Calculated properties

LaPt2Zn4 (P42/mnm) / r2SCAN meta-GGA / volume-normalized absorption cross section of a small nanosphere in water (400–700 nm): 18 μm²/μm³ / volume-normalized absorption cross section of a small nanosphere in water (700–1350 nm): 5.3 μm²/μm³